{"compound": "garnet-type Na3Li3Cr2F12", "method": "r2SCAN+U shifted to the HSE06 gap", "direct absorption onset at α = 10 μm⁻¹ [eV]": 8.66, "direct-transition absorption coefficient α(589 nm) [per μm]": 0.00, "theoretical maximum power conversion efficiency of a 0.5 μm thick solar cell from direct absorption [%]": 0.0}
{"compound": "silicon dioxide (SiO2)", "space_group": "C2/c, monoclinic", "method": "r2SCAN shifted to the HSE06 gap", "refractive index extrapolated to infinite wavelength": 1.47, "high-frequency dielectric constant ε∞": 2.15, "index of refraction at 589 nm": 1.47, "long-wavelength Δn": 0.006, "optical anisotropy Δn (589 nm)": 0.006, "Abbe value": 91, "measured": "SiO2 (amorphous): refractive index = 1.46 (glass); SiO2 (quartz, P3121): size of the birefringence = 0.009 (amethyst quartz); SiO2 (α-quartz, P3121): electronic permittivity = 2.4"}
{"compound": "Sr2Sn(OH)8", "space_group": "P21/c, monoclinic", "method": "r2SCAN", "conduction-band Fröhlich electron–phonon coupling constant": 2.75, "binding energy of the electron polaron [meV]": 151, "effective mass of the electron polaron [mₑ]": 0.79, "effective LO phonon energy ħω_LO [meV]": 53}
{"compound": "C14H13N5O5", "space_group": "P-1, triclinic", "system": "missing O atom (V_O), 2i position, fractional coordinates 0.38, 0.73, 0.93", "method": "HSE06", "(0/+1) donor level above the valence band [eV]": 0.02, "(0/+1) donor level below the conduction band [eV]": 2.55}
{"compound": "Ca-Rh compound Ca2Rh", "space_group": "Fm-3m, cubic", "method": "SCAN", "average DOS within approximately ±0.2 eV of the Fermi level [states/eV per atom]": 0.776, "average electron speed at the Fermi level [10⁵ m/s]": 4.029}
{"compound": "nickel molybdenum oxide Ni2MoO6", "space_group": "P-31m, trigonal", "method": "r2SCAN+U", "G-modulus [GPa]": 109, "tensile modulus [GPa]": 280}
{"compound": "Zr4CSb2N", "space_group": "P-3m1, trigonal", "method": "r2SCAN", "mean atoms-in-molecules (AIM) basin volume for Zr [Å^3]": 13.9, "mean atoms-in-molecules (AIM) basin volume for C [Å^3]": 15.7, "mean atoms-in-molecules (AIM) basin volume for Sb [Å^3]": 28.7, "mean atoms-in-molecules (AIM) basin volume for N [Å^3]": 13.3}
{"compound": "Li2USe3", "space_group": "Cmmm", "method": "r2SCAN", "volume per atom [Å^3/atom]": 25}